Formula  Symmetry  Theory  Result
PdPt$_{2}$Te$_{3}$Se$_{3}$  R3, rhombohedral  r2SCAN  cell volume V (hexagonal axes) 624.5 Å³; number of formula units Z 3
WSbS5  C2/c  PBEsol  cell volume V 607.8 Å³; number of formula units Z 4
Cs$_{2}$Mg$_{2}$SbBi  P4mm, tetragonal  r2SCAN  cell volume V 225.9 Å³; number of formula units Z 1
indium (In)  R$\bar{3}$m, rhombohedral  HSE06  cell volume V (hexagonal axes) 1189 Å³; number of atoms in the cell 36
InScN$_{2}$  P$\bar{3}$m1, trigonal  LDA  cell volume V 109.2 Å³; number of atoms in the cell 8; volume per atom 13.65 Å³
La$_{2}$MoSbSe$_{2}$  P$\bar{4}$m2, tetragonal  PBE  cell volume V (6 atoms) 159.6 Å³
zinc arsenide (Zn$_{3}$As$_{2}$)  P4$_{2}$/nmc, tetragonal  HSE06  cell volume V (40 atoms) 831.2 Å³; volume per atom 20.78 Å³
AuBiTe2  R-3m  GAM  cell volume V (hexagonal axes) 386.5 Å³; number of formula units Z 3; volume per atom 32.21 Å³
cubic antiperovskite Na$_{3}$HSe  -  r2SCAN  cell volume V (5 atoms) 90.95 Å³
Ba2BiSbI2  P-4m2  PBE+D3  cell volume V 222.9 Å³; number of atoms in the cell 6
CGe$_{7}$  P3m1, trigonal  GFN1-xTB (tight binding)  cell volume V 172.0 Å³; number of atoms in the cell 8
Mg$_{6}$GaO$_{8}$  Fm$\bar{3}$m, cubic  r2SCAN  cell volume V (Z = 4) 589.2 Å³